Compound; Symmetry; System; Theory; Remark; Result
F-43m InP(111)B on I4122 CdAs2(100); -; -; r2SCAN+rVV10 with HSE06 band edges; -; "valence band offset (film relative to the substrate) 0.17 eV; conduction band offset (film relative to the substrate) 0.64 eV"
NiCu7; Fm-3m; -; r²SCAN; -; "n(Ni 3d) per atom summed over filled states 9.0; centre of gravity of the occupied Ni 3d states with respect to the Fermi energy -1.38 eV; n(Cu 3d) per atom summed over filled states 9.8; centre of gravity of the occupied Cu 3d states with respect to the Fermi energy -2.95 eV"
triclinic V4O7; P-1, triclinic; -; r2SCAN+U; -; "D_calc 4.71 g cm⁻³; E_compound − E_competing phases 2 meV per atom"
monoclinic BaOs(PO4)2; C2/m, monoclinic; -; r²SCAN; -; "energy above the ground-state hull 4 meV per atom; cohesive energy of the solid 5.62 eV/atom; D_calc 5.19 g cm⁻³; formation energy with SOC -2.315 eV/atom"
orthorhombic MnFe14Ir; Cmmm, orthorhombic; -; r²SCAN; -; theoretical electronic band gap 0.0 eV
monoclinic Ca3AsP; P21/c, monoclinic; -; r2SCAN+SOC; The undoped crystal's own electrons and holes change the coefficient by 10 μV/K or more up to 10¹⁸ per cm³ at 900 K, and the second set's often at heavier doping and lower temperature too. Those values hang on the gap, and on giving electrons and holes the same relaxation time. r2SCAN usually makes a gap too narrow. HSE06 gives these bands a gap of 1.48 eV; "electrical conductivity per relaxation time σ/τ of the undoped material in its most conductive direction at 600 K 4e-05 ×10¹⁸ per Ω m s; electrical conductivity per relaxation time σ/τ of the undoped material in its most conductive direction at 900 K 0.0044 ×10¹⁸ per Ω m s; undoped σ/τ along the second-best conducting axis at 600 K 2.2e-05 ×10¹⁸ per Ω m s; undoped σ/τ along the second-best conducting axis at 900 K 0.0034 ×10¹⁸ per Ω m s; smallest principal value of intrinsic σ/τ at 600 K 2e-05 ×10¹⁸ per Ω m s; smallest principal value of intrinsic σ/τ at 900 K 0.0020 ×10¹⁸ per Ω m s"
triclinic CuTiF6 (010); P-1, triclinic; top layer F, then 2 F, from the bulk band edges; r²SCAN; -; surface IP 8.1 eV
sodium sulfide (111)/SrAu2O4 (100), fit 2; -; -; r2SCAN+rVV10 with HSE06 band edges; -; "valence band offset (film relative to the substrate) 0.776 eV; conduction band offset (film relative to the substrate) 1.23 eV"
amorphous BiGeTeOx (Bi:Ge:Te = 44:5:51); -; -; r2SCAN+rVV10; a learned potential made the glass; "c_v (harmonic, 500 K) 0.335 J/(g K); c_v (harmonic, 600 K) 0.344 J/(g K)"
tetragonal Rb3PdH5; P4/mbm, tetragonal; V_Pd defect; HSE06; -; "(0/+2) transition level above the valence band 1.98 eV; (0/+2) transition level below the conduction band 1.82 eV; (−2/0) transition level above the valence band 3.36 eV; (−2/0) transition level below the conduction band 0.45 eV"
Si2Se; Cmcm; at 300 K; r2SCAN+rVV10; -; "κ_L along a 27 W/(m K); b-axis lattice thermal conductivity 2.0 W/(m K); κ_L,c 32 W/(m K)"
monoclinic C12H14Cl2O4; C2/c, monoclinic; -; r²SCAN; -; r2SCAN band gap without spin-orbit coupling 1.60 eV
monolayer ZrS3 on As(01-12); -; -; r2SCAN+rVV10 with HSE06 band edges; this method failed a lab check: a barrier's change between two contacts, against spectra; "n-type Schottky barrier 0.175 eV; p-type Schottky barrier 1.849 eV"
monoclinic Y2NiGa3; Cm, monoclinic; -; r²SCAN; -; "elastic stiffness constant C44 64.8 GPa; elastic stiffness constant C55 48.6 GPa; elastic stiffness constant C66 67.3 GPa; elastic stiffness constant C15 -2.2 GPa; elastic stiffness constant C25 16.8 GPa; elastic stiffness constant C35 4.7 GPa"
monoclinic SrLaHfTaO4N2; P21, monoclinic; -; HSE06; -; formation energy from the elements -2.7 eV/atom
monoclinic RbCd3Br7; C2/m, monoclinic; -; r2SCAN+rVV10; -; "mean Bader charge on rubidium atoms 0.86 e; mean Bader charge on cadmium atoms 1.08 e; mean Bader charge on bromine atoms -0.59 e"
triclinic MgZn2CoF8; P-1, triclinic; -; LDA; doubtful: it includes the strain energy of another functional's geometry; formation energy from the elements -2.6 eV/atom
rhombohedral Y8GeSe3S4; R-3m, rhombohedral; -; r²SCAN; metallic, and in good metals electrons carry most of the heat; "B/G ratio 1.67; longitudinal wave velocity 5.46 km s⁻¹; v_t 3.15 km s⁻¹; average sound velocity 3.50 km s⁻¹; characteristic Debye temperature Θ 368 K; lower limit of lattice thermal conductivity 0.82 W/(m K)"
MnCr3(PO4)4; Pm; -; r2SCAN+U; -; "hole effective density of states (Nv) at room temperature 8.5e+19 cm⁻³; valence-band separation E_v1 − E_v2 within the VBM spin channel 0.11 eV; E_VBM − E_VBM(opposite spin) 0.09 eV"
orthorhombic Rb2PdBr3I; Amm2, orthorhombic; -; PBEsol; -; bulk elastic modulus 11 GPa
AlCrO3; R-3; -; Boltzmann equation in r2SCAN+U; -; "off-diagonal share of the phonon thermal conductivity at room temperature in an r2SCAN+U BTE calculation 1.00 %; average phonon linewidth-to-frequency ratio at room temperature from the Boltzmann transport equation with r2SCAN+U 0.60 %"
aluminum tantalate (010)/aluminum nitride (10-10); -; -; r2SCAN+rVV10 with HSE06 band edges; -; "valence band offset (film relative to the substrate) -1.82 eV; conduction band offset (film relative to the substrate) -2.48 eV"
rhombohedral KV(SO4)2; R-3, rhombohedral; -; HSE06; -; maximum absolute site-projected moment within V spheres 1.58 μB
monoclinic EuRuGeSi; P21/m, monoclinic; -; r²SCAN; -; net magnetic moment μ 0.0 μ_B/atom
scheelite-type BaMoO4; I41/a, tetragonal; Lu_Mo defect, 1 in 4; optB88-vdW; doubtful: it includes the strain energy of another functional's geometry; substitution energy E_sub 5.0 eV
CsSmS2; R-3m; -; r2SCAN+rVV10; -; "mean Cs on-site force constant 36 N/m; mean Sm on-site force constant 128 N/m; mean S on-site force constant 88 N/m"
Sr2FeO3Br; P4/nmm; O 1s core level, reference: IrO2, in space group 136; r²SCAN; -; "electron binding energy with the valence band edge E_v taken as zero 528.43 eV; BE shift -1.57 eV; initial-state BE shift -2.69 eV; final-state contribution to the core-level shift 1.12 eV"
orthorhombic SrScSn; Pnma, orthorhombic; -; r²SCAN; -; "absolute value of the spin moment μ_S at the Sc site (SOC included) 0.54 μB; total spin magnetic moment with spin-orbit coupling 1.00 μB per formula unit"
beryllium sulfide (100)/cadmium cyanamide (01-12); -; -; r2SCAN+rVV10 with HSE06 band edges; -; "valence band offset (film relative to the substrate) -0.66 eV; conduction band offset (film relative to the substrate) -0.18 eV"
monoclinic NaGeAs3; P21/m, monoclinic; -; r2SCAN+rVV10 shifted to the HSE06 gap; -; "theoretical energy difference ΔE (absorption onset minus band gap) 0.14 eV; direct absorption onset at α = 10 μm⁻¹ 1.86 eV; α at 589 nm (direct transitions only) 15 per μm; ideal solar cell efficiency η (thickness L = 0.5 μm, direct absorption) 24.0 %"
tetragonal Ga2TeSe4; I4/m, tetragonal; +1% uniaxial strain along [001]; GLLB-SC; -; electron effective mass 0.26 m_0
monoclinic CdPb3Sn2Te6; Pm, monoclinic; at 3 GPa; r²SCAN; without LO-TO splitting; ω_max(Γ) 138 1/cm